Computed values

r2SCAN with HSE06 band edges run on monoclinic wolframite ScNbO4, niobium-site titanium (remark: further charges may be stable) finished: zero-phonon line (ZPL) for electron capture at q = 0 = 4.08 eV, E_rel (e⁻ capture at q = 0) = 1.17 eV, mean phonon energy of the q → q − 1 electron-capture transition with q = 0 = 56 meV, S (Huang–Rhys, lower bound) for e⁻ capture at q = 0 = 21.1, classical electron capture barrier for charge state 0 = 1.80 eV, E_em (radiative e⁻ capture, initial charge 0) = 2.91 eV
r2SCAN+rVV10 with HSE06 band edges run on Ba6Te3SeS2 in C2/m, N on S's site finished: zero-phonon energy for hole capture at a centre of charge -1 = 1.28 eV, relaxation energy for hole capture in charge state -1 = 0.57 eV, mean energy of the phonons coupled to hole capture by a centre of charge -1 = 14 meV, Huang–Rhys factor (lower bound) for hole capture in the -1 charge state = 40.2, classical NMP hole-capture barrier (initial charge state -1) = 0.22 eV, emission peak energy for radiative hole capture in charge state -1 = 0.71 eV
r2SCAN with HSE06 band edges run on Ca4(CN2)N2 in Pnma, interstitial Ca (remark: further charges may be stable) finished: zero-phonon energy for hole capture at a centre of charge 0 = 1.49 eV, relaxation energy for hole capture in charge state 0 = 0.76 eV, mean energy of the phonons coupled to hole capture by a centre of charge 0 = 82 meV, Huang–Rhys factor (lower bound) for hole capture in the 0 charge state = 9.3, classical NMP hole-capture barrier (initial charge state 0) = 0.17 eV, emission peak energy for radiative hole capture in charge state 0 = 0.73 eV
r2SCAN+rVV10 with HSE06 band edges run on AsF5 in I4/m, F vacancy, site 8h at 0.07 0.26 0 (remark: By its imaginary polar vibration the perfect crystal would distort at 0 K, and these numbers are for the undistorted form) finished: zero-phonon energy for hole capture at a centre of charge 0 = 4.26 eV, relaxation energy for hole capture in charge state 0 = 2.99 eV, mean energy of the phonons coupled to hole capture by a centre of charge 0 = 42 meV, Huang–Rhys factor (lower bound) for hole capture in the 0 charge state = 71.1, classical NMP hole-capture barrier (initial charge state 0) = 0.13 eV, emission peak energy for radiative hole capture in charge state 0 = 1.27 eV
r2SCAN with HSE06 band edges run on BiRhSe in P213, Se vacancy (remark: further charges may be stable) finished: zero-phonon line (ZPL) for electron capture at q = +2 = 0.47 eV, E_rel (e⁻ capture at q = +2) = 0.05 eV, E_em (radiative e⁻ capture, initial charge +2) = 0.41 eV, luminescence band width at 300 K for capture of an electron by the defect with charge +2 = 0.12 eV
r2SCAN with HSE06 band edges run on triclinic Rb2Li2SiO4 in P-1, No. 2, silicon-on-lithium antisite defect, 2i site at (0.43, 0.19, 0.44) (remark: further charges may be stable) finished: zero-phonon line (ZPL) for electron capture at q = +3 = 3.08 eV, E_rel (e⁻ capture at q = +3) = 2.04 eV, mean phonon energy of the q → q − 1 electron-capture transition with q = +3 = 25 meV, S (Huang–Rhys, lower bound) for e⁻ capture at q = +3 = 81.0, classical electron capture barrier for charge state +3 = 0.13 eV, E_em (radiative e⁻ capture, initial charge +3) = 1.04 eV
r2SCAN with HSE06 band edges run on tetragonal ThOSe in P4/nmm, No. 129, thorium interstitial (remark: further charges may be stable) finished: zero-phonon energy for hole capture at a centre of charge +3 = 1.18 eV, relaxation energy for hole capture in charge state +3 = 0.68 eV, mean energy of the phonons coupled to hole capture by a centre of charge +3 = 17 meV, Huang–Rhys factor (lower bound) for hole capture in the +3 charge state = 40.0, classical NMP hole-capture barrier (initial charge state +3) = 0.09 eV, emission peak energy for radiative hole capture in charge state +3 = 0.49 eV
r2SCAN with HSE06 band edges run on benitoite-type BaSi4O9, oxygen-site nitrogen, Wyckoff position 6k (0.4, 0.26, 0.25) finished: zero-phonon line (ZPL) for electron capture at q = 0 = 4.08 eV
HSE run on TiSn3O8 in Immm, interstitial Ti finished: zero-phonon energy for hole capture at a centre of charge +3 = 2.29 eV, relaxation energy for hole capture in charge state +3 = 1.19 eV, mean energy of the phonons coupled to hole capture by a centre of charge +3 = 74 meV, Huang–Rhys factor (lower bound) for hole capture in the +3 charge state = 16.2, classical NMP hole-capture barrier (initial charge state +3) = 0.26 eV, emission peak energy for radiative hole capture in charge state +3 = 1.10 eV
r2SCAN with HSE06 band edges run on cassiterite (SnO2), tin-site barium (remark: further charges may be stable) finished: zero-phonon energy for hole capture at a centre of charge -2 = 1.88 eV, relaxation energy for hole capture in charge state -2 = 0.48 eV, mean energy of the phonons coupled to hole capture by a centre of charge -2 = 51 meV, Huang–Rhys factor (lower bound) for hole capture in the -2 charge state = 9.4, classical NMP hole-capture barrier (initial charge state -2) = 1.04 eV, emission peak energy for radiative hole capture in charge state -2 = 1.41 eV
r2SCAN with HSE06 band edges run on Mg2ZnSe2S in Cmc21, Er on Zn's site (remark: further charges may be stable) finished: zero-phonon energy for hole capture at a centre of charge 0 = 3.31 eV, relaxation energy for hole capture in charge state 0 = 0.80 eV, mean energy of the phonons coupled to hole capture by a centre of charge 0 = 26 meV, Huang–Rhys factor (lower bound) for hole capture in the 0 charge state = 30.7, classical NMP hole-capture barrier (initial charge state 0) = 1.95 eV, emission peak energy for radiative hole capture in charge state 0 = 2.50 eV
r2SCAN with HSE06 band edges run on orthorhombic Lu3B5O12 in Pmna, No. 53, oxygen-site nitrogen, 4g site at (0.25, 0.66, 0.25) (remark: further charges may be stable) finished: zero-phonon line (ZPL) for electron capture at q = 0 = 5.13 eV, E_rel (e⁻ capture at q = 0) = 1.05 eV, mean phonon energy of the q → q − 1 electron-capture transition with q = 0 = 103 meV, S (Huang–Rhys, lower bound) for e⁻ capture at q = 0 = 10.2, classical electron capture barrier for charge state 0 = 3.93 eV, E_em (radiative e⁻ capture, initial charge 0) = 4.07 eV
r2SCAN with HSE06 band edges run on smithsonite (ZnCO3) in R-3c, Eu on Zn's site finished: zero-phonon energy for hole capture at a centre of charge 0 = 2.98 eV, relaxation energy for hole capture in charge state 0 = 0.65 eV, mean energy of the phonons coupled to hole capture by a centre of charge 0 = 90 meV, Huang–Rhys factor (lower bound) for hole capture in the 0 charge state = 7.2, classical NMP hole-capture barrier (initial charge state 0) = 2.10 eV, emission peak energy for radiative hole capture in charge state 0 = 2.34 eV
r2SCAN+rVV10 with HSE06 band edges run on monoclinic SnPO3F in P21/c, No. 14, oxygen-on-fluorine antisite defect finished: zero-phonon line (ZPL) for electron capture at q = 0 = 2.90 eV, E_rel (e⁻ capture at q = 0) = 1.64 eV, mean phonon energy of the q → q − 1 electron-capture transition with q = 0 = 59 meV, classical electron capture barrier for charge state 0 = 0.24 eV, E_em (radiative e⁻ capture, initial charge 0) = 1.25 eV, luminescence band width at 300 K for capture of an electron by the defect with charge 0 = 0.81 eV
r2SCAN with HSE06 band edges run on monoclinic SrSeO3 in P21/m, No. 11, strontium-site sodium (remark: further charges may be stable) finished: zero-phonon line (ZPL) for electron capture at q = 0 = 4.32 eV, E_rel (e⁻ capture at q = 0) = 1.48 eV, mean phonon energy of the q → q − 1 electron-capture transition with q = 0 = 51 meV, S (Huang–Rhys, lower bound) for e⁻ capture at q = 0 = 29.0, classical electron capture barrier for charge state 0 = 1.37 eV, E_em (radiative e⁻ capture, initial charge 0) = 2.84 eV
r2SCAN+rVV10 with HSE06 band edges run on cubic Y3Au3Bi4 in I-43d, No. 220, vacancy on the yttrium sublattice (remark: further charges may be stable) finished: zero-phonon line (ZPL) for electron capture at q = -1 = 0.39 eV, E_rel (e⁻ capture at q = -1) = 0.55 eV, mean phonon energy of the q → q − 1 electron-capture transition with q = -1 = 4 meV, S (Huang–Rhys, lower bound) for e⁻ capture at q = -1 = 139.3, classical electron capture barrier for charge state -1 = 0.01 eV
r2SCAN with HSE06 band edges run on Mg3ZnS4 in P-43m, Mg vacancy (remark: further charges may be stable) finished: zero-phonon line (ZPL) for electron capture at q = -1 = 1.83 eV, E_rel (e⁻ capture at q = -1) = 0.61 eV, mean phonon energy of the q → q − 1 electron-capture transition with q = -1 = 32 meV, S (Huang–Rhys, lower bound) for e⁻ capture at q = -1 = 18.9, classical electron capture barrier for charge state -1 = 0.61 eV, E_em (radiative e⁻ capture, initial charge -1) = 1.22 eV
r2SCAN with HSE06 band edges run on Mg2GeS4 in Pnma, Ge on S's site, site 8d at 0.17 0.52 0.25 finished: zero-phonon energy for hole capture at a centre of charge 0 = 1.90 eV, relaxation energy for hole capture in charge state 0 = 0.95 eV, mean energy of the phonons coupled to hole capture by a centre of charge 0 = 20 meV, Huang–Rhys factor (lower bound) for hole capture in the 0 charge state = 48.0, classical NMP hole-capture barrier (initial charge state 0) = 0.24 eV, emission peak energy for radiative hole capture in charge state 0 = 0.96 eV
r2SCAN with HSE06 band edges run on BaSi2O5 in C2/c, Al on Si's site, site 8f at 0.24 0.38 0.18 finished: zero-phonon line (ZPL) for electron capture at q = 0 = 4.91 eV, E_rel (e⁻ capture at q = 0) = 1.68 eV, mean phonon energy of the q → q − 1 electron-capture transition with q = 0 = 57 meV, classical electron capture barrier for charge state 0 = 1.56 eV, E_em (radiative e⁻ capture, initial charge 0) = 3.23 eV, luminescence band width at 300 K for capture of an electron by the defect with charge 0 = 0.81 eV
r2SCAN with HSE06 band edges run on triclinic Hf3ZrO8 in P-1, No. 2, zirconium-site aluminum finished: zero-phonon line (ZPL) for electron capture at q = 0 = 4.33 eV, E_rel (e⁻ capture at q = 0) = 1.29 eV, mean phonon energy of the q → q − 1 electron-capture transition with q = 0 = 52 meV, S (Huang–Rhys, lower bound) for e⁻ capture at q = 0 = 24.9, classical electron capture barrier for charge state 0 = 1.80 eV, E_em (radiative e⁻ capture, initial charge 0) = 3.04 eV
r2SCAN+rVV10 with HSE06 band edges run on AgGaSiSe4 in I-4, Ga on Ag's site (remark: further charges may be stable) finished: zero-phonon line (ZPL) for electron capture at q = +2 = 1.35 eV, E_rel (e⁻ capture at q = +2) = 0.45 eV, mean phonon energy of the q → q − 1 electron-capture transition with q = +2 = 21 meV, S (Huang–Rhys, lower bound) for e⁻ capture at q = +2 = 21.1, classical electron capture barrier for charge state +2 = 0.45 eV, E_em (radiative e⁻ capture, initial charge +2) = 0.90 eV
r2SCAN with HSE06 band edges run on monoclinic AgZnPO4 in P21/c, No. 14, oxygen interstitial finished: zero-phonon energy for hole capture at a centre of charge -1 = 1.82 eV, relaxation energy for hole capture in charge state -1 = 0.84 eV, mean energy of the phonons coupled to hole capture by a centre of charge -1 = 26 meV, Huang–Rhys factor (lower bound) for hole capture in the -1 charge state = 31.9, classical NMP hole-capture barrier (initial charge state -1) = 0.29 eV, emission peak energy for radiative hole capture in charge state -1 = 0.98 eV
r2SCAN+rVV10 with HSE06 band edges run on trigonal WSeS in P-3m1, No. 164, vacancy on the sulfur sublattice, Wyckoff 2d, x = 1/3, y = 2/3, z = 0.94 finished: zero-phonon energy for hole capture at a centre of charge -1 = 0.96 eV, relaxation energy for hole capture in charge state -1 = 0.10 eV, mean energy of the phonons coupled to hole capture by a centre of charge -1 = 22 meV, Huang–Rhys factor (lower bound) for hole capture in the -1 charge state = 4.3, classical NMP hole-capture barrier (initial charge state -1) = 1.94 eV, emission peak energy for radiative hole capture in charge state -1 = 0.87 eV
r2SCAN+rVV10 with HSE06 band edges run on alpha-V2O5 in Pmmn, No. 59, vanadium-site silicon finished: zero-phonon energy for hole capture at a centre of charge -1 = 1.94 eV, classical NMP hole-capture barrier (initial charge state -1) = 0.23 eV
r2SCAN+rVV10 with HSE06 band edges run on cubic Mg3ZnTe4 in P-43m, No. 215, zinc-site lithium (remark: further charges may be stable) finished: zero-phonon line (ZPL) for electron capture at q = 0 = 2.34 eV, E_rel (e⁻ capture at q = 0) = 0.54 eV, mean phonon energy of the q → q − 1 electron-capture transition with q = 0 = 23 meV, S (Huang–Rhys, lower bound) for e⁻ capture at q = 0 = 23.6, classical electron capture barrier for charge state 0 = 1.50 eV, E_em (radiative e⁻ capture, initial charge 0) = 1.80 eV
r2SCAN with HSE06 band edges run on burpalite (Na2CaZrSi2O7F2), fluorine-site sulfur, site multiplicity 4, Wyckoff letter e, coordinates 0.37 0.13 0.99 (remark: further charges may be stable) finished: zero-phonon line (ZPL) for electron capture at q = 0 = 3.73 eV, E_rel (e⁻ capture at q = 0) = 1.30 eV, mean phonon energy of the q → q − 1 electron-capture transition with q = 0 = 56 meV, S (Huang–Rhys, lower bound) for e⁻ capture at q = 0 = 23.4, E_em (radiative e⁻ capture, initial charge 0) = 2.43 eV
r2SCAN with HSE06 band edges run on UO2Cl2 in Pnma, interstitial H finished: zero-phonon line (ZPL) for electron capture at q = +1 = 1.80 eV, E_rel (e⁻ capture at q = +1) = 0.58 eV, mean phonon energy of the q → q − 1 electron-capture transition with q = +1 = 51 meV, S (Huang–Rhys, lower bound) for e⁻ capture at q = +1 = 11.4, classical electron capture barrier for charge state +1 = 0.64 eV, E_em (radiative e⁻ capture, initial charge +1) = 1.22 eV
r2SCAN with HSE06 band edges run on Sr2ZnO3 in Pnma, Sr vacancy, site 4c at 0.22 0.25 0.95 finished: zero-phonon line (ZPL) for electron capture at q = -1 = 3.07 eV, E_rel (e⁻ capture at q = -1) = 0.90 eV, mean phonon energy of the q → q − 1 electron-capture transition with q = -1 = 46 meV, S (Huang–Rhys, lower bound) for e⁻ capture at q = -1 = 19.5, classical electron capture barrier for charge state -1 = 1.30 eV, E_em (radiative e⁻ capture, initial charge -1) = 2.17 eV
r2SCAN with HSE06 band edges run on orthorhombic CdBeSe2 in Pna21, No. 33, selenium-on-cadmium antisite defect finished: zero-phonon energy for hole capture at a centre of charge -1 = 1.80 eV, relaxation energy for hole capture in charge state -1 = 0.83 eV, mean energy of the phonons coupled to hole capture by a centre of charge -1 = 20 meV, Huang–Rhys factor (lower bound) for hole capture in the -1 charge state = 41.0, classical NMP hole-capture barrier (initial charge state -1) = 0.29 eV, emission peak energy for radiative hole capture in charge state -1 = 0.97 eV
r2SCAN with HSE06 band edges run on triclinic SrGeO3 in P-1, No. 2, vacancy on the oxygen sublattice, 2i site at (0.04, 0.41, 0.4) (remark: further charges may be stable) finished: zero-phonon line (ZPL) for electron capture at q = +2 = 2.66 eV, classical electron capture barrier for charge state +2 = 0.04 eV
r2SCAN with HSE06 band edges run on alpha-Si3N4, silicon-site chromium, direct coordinates 0.08 0.51 0, Wyckoff symbol 6c finished: zero-phonon energy for hole capture at a centre of charge -1 = 3.37 eV, relaxation energy for hole capture in charge state -1 = 0.82 eV, mean energy of the phonons coupled to hole capture by a centre of charge -1 = 95 meV, Huang–Rhys factor (lower bound) for hole capture in the -1 charge state = 8.6, classical NMP hole-capture barrier (initial charge state -1) = 1.99 eV, emission peak energy for radiative hole capture in charge state -1 = 2.55 eV
r2SCAN+rVV10 with HSE06 band edges run on cubic Tl3VSe4 in I-43m, No. 217, thallium-site cerium finished: zero-phonon line (ZPL) for electron capture at q = +2 = 1.17 eV, E_rel (e⁻ capture at q = +2) = 0.20 eV, E_em (radiative e⁻ capture, initial charge +2) = 0.97 eV, luminescence band width at 300 K for capture of an electron by the defect with charge +2 = 0.24 eV